First-principles data

CuS2Y (space group Pnma) by HSE06 -> calculated least direct gap 2.75 eV, calculated band gap with spin-orbit coupling 2.67 eV
AlBiK2Te4 (space group I-42m) by HSE06 -> calculated least direct gap 1.86 eV, calculated band gap with spin-orbit coupling 0.71 eV, calculated least direct gap with spin-orbit coupling 1.45 eV
NaO10Te4Y (space group P42/nbc), structure from r2SCAN relaxation by CAM-B3LYP -> calculated least direct gap 7.50 eV
tetrasulphur tetranitride (space group I-42m) by HSE06 -> calculated least direct gap 3.00 eV
BClHo4O7 (space group P21/c) by r2SCAN (remark: 4f levels left out) -> calculated least direct gap 5.43 eV
indium monoantimonide by r2SCAN+rVV10 -> calculated least direct gap 0.11 eV [observed: band gap = 0.18 eV (zincblende, 298 K)]
Ba3Cl2In2O5 (space group I4/mmm) by HSE06 -> calculated least direct gap 3.86 eV
Ba3Cr2O8 (space group C2) by HSE06 -> calculated least direct gap 2.32 eV
BeCs2S2 (space group P21/c) by HSE06 -> calculated least direct gap 3.98 eV, calculated band gap with spin-orbit coupling 3.85 eV
Ca6HNSi2 (space group P21/c) by HSE06 -> calculated least direct gap 1.36 eV, calculated band gap with spin-orbit coupling 1.35 eV
MgH2 (space group Pa-3) by HSEsol -> calculated least direct gap 4.29 eV, density 1.61 g/cm³, energy above competing phases 24 meV/atom [observed: MgH2 (tetragonal, P42/mnm): density = 1.45 g/cm³ (298 K)]
Bi3Fe4LaO12 (space group Pm) by HSE06 -> calculated least direct gap 3.25 eV, calculated band gap with spin-orbit coupling 2.93 eV
ordered ZnSe0.5S0.5 (space group P-4m2) by r2SCANh -> calculated least direct gap 2.79 eV, calculated band gap with spin-orbit coupling 2.70 eV, density 4.76 g/cm³, energy above competing phases 10 meV/atom
AsO8VY2 (space group I-4m2) by HSE06 -> calculated least direct gap 5.06 eV, calculated band gap with spin-orbit coupling 5.06 eV
ordered Cd0.5Zn0.5O (space group R3m) by HSE06 -> calculated least direct gap 1.41 eV, calculated band gap with spin-orbit coupling 1.40 eV
F5O2Ta (space group Imm2) by HSE06 -> calculated least direct gap 4.86 eV, calculated band gap with spin-orbit coupling 4.73 eV
Cr2K2O8Pb (space group R-3m) by HSE06 -> calculated least direct gap 3.70 eV, calculated band gap with spin-orbit coupling 3.42 eV, calculated least direct gap with spin-orbit coupling 3.48 eV
Cu2PuS4Tl2 (space group C2/m) by HSE06 -> calculated least direct gap 1.09 eV
Mo2O9SbTm (space group C2/c) by HSE06 (remark: 4f levels left out) -> calculated least direct gap 4.25 eV, calculated band gap with spin-orbit coupling 4.19 eV, calculated least direct gap with spin-orbit coupling 4.24 eV
Br4FeNa (space group P-42c) by HSE06 -> calculated least direct gap 3.16 eV
AcBa2F8K (space group I-4m2) by HSE06 -> calculated least direct gap 8.79 eV, calculated band gap with spin-orbit coupling 8.57 eV, calculated least direct gap with spin-orbit coupling 8.63 eV
anosovite-type tritantalum pentanitride, structure from r2SCAN relaxation by HSE06 -> calculated least direct gap 2.48 eV
AsO3Sr (space group P1) by HSE06 -> calculated least direct gap 5.20 eV, calculated band gap with spin-orbit coupling 4.80 eV
magnesium orthotellurate (space group R-3) by HSE06 -> calculated least direct gap 5.34 eV